DFT results

When trigonal KNaZrCl6 in P-31c, trigonal is calculated with r²SCAN + spin-orbit coupling, the bandgap (r2SCAN, SOC included) is 4.21 eV.